Calculations on the Hg–Mg antisite pair in HgMg₂S₃ (Fdd2) (charge: 0) with r2SCAN yield a swap energy ΔE_swap for two nearby atoms of 0.02 eV.